Computed values

* Tb3O4F (R-3m): r²SCAN (remark: 4f moments left out) magnetic moment per formula unit 0.00 μB
* Mg₂Au₃Ga (P3̄m1, trigonal): PBE magnetic moment per formula unit 0.00 μB
* Nb₂MnCo₅B₂ (P4/mbm, tetragonal): r²SCAN magnetic moment per formula unit 7.94 μB
* Mn3Ir (Pm-3m): MN12-SX magnetic moment per formula unit 13.18 μB
* SrSn₃ (I4mm, tetragonal): r²SCAN magnetic moment per formula unit 0.00 μB
* Fe₂NiRh (Cmmm, orthorhombic): r²SCAN magnetic moment per formula unit 7.9 μB
* MnIrCo₄ (F4̄3m, cubic): HSE06 (remark: another spin order may be lower) magnetic moment per formula unit 12.78 μB
* K₂ThPuSe₄ (P2/m, monoclinic): r2SCAN+rVV10 magnetic moment per formula unit 0.00 μB
* RbCuMnSe₂S (P2₁/m, monoclinic): r²SCAN magnetic moment per formula unit 3.02 μB
* FeIr₈ (I4/mmm, tetragonal): r²SCAN magnetic moment per formula unit 0.00 μB
* Pt₃Ge (I4/mcm, tetragonal): r²SCAN magnetic moment per formula unit 0.00 μB
* AgZn₂AlS₄ (I4̄2m, tetragonal): r2SCAN+rVV10 magnetic moment per formula unit 0.00 μB